Formula & Symmetry & Functional & Result \\
\hline
CoH₁₀As₄O₁₆ & #2 & r²SCAN+U+rVV10 & conventional cell volume (Z = 1) 316.8 Å³; volume per atom 10.22 Å³ \\
BaEu₄La & #123 & HSEsol & conventional cell volume (6 atoms) 290.5 Å³; volume per atom 48.42 Å³ \\
GaIn₂As₃ & #63 & DFT (PBEsol) & conventional cell volume 608.8 Å³; number of formula units Z 4 \\
4H-SiC & P63mc & PET-OMat-S (machine-learned potential) & conventional cell volume (Z = 4) 83.94 Å³ \\
TiVAl₄ & #129 & r2SCAN meta-GGA & conventional cell volume (Z = 2) 179.9 Å³; volume per atom 14.99 Å³ \\
Rh₂Al₂Si & #164 & r2SCAN meta-GGA & conventional cell volume (Z = 1) 73.85 Å³ \\
Zr5In2Ge & I4/mmm & r2SCAN meta-GGA & conventional cell volume 338.3 Å³; number of formula units Z 2 \\
IrI₂Cl & #2 & r²SCAN+rVV10 & conventional cell volume (8 atoms) 234.8 Å³ \\